## orthorhombic Ba2SiO4 (Pnma)
r2SCAN+rVV10 results
cohesive energy: 6.28 eV per atom

## B2 ScPt (Pm-3m)
r2SCAN results
cohesive energy: 6.16 eV per atom

## CsCl-type CsI (No. 221), on the r2SCAN+rVV10 structure
AFQMC results
cohesive energy: 2.89 eV per atom
experiment: cohesive energy = 126.5 kcal/mol, or 2.743 eV per atom

## magnesite (MgCO<sub>3</sub>)
r2SCAN results
cohesive energy: 5.78 eV per atom
experiment: cohesive energy = 2707.7 kJ/mol (298 K)

## strontium manganese arsenide SrMn<sub>2</sub>As<sub>2</sub> (No. 164)
r2SCAN results
cohesive energy: 3.73 eV per atom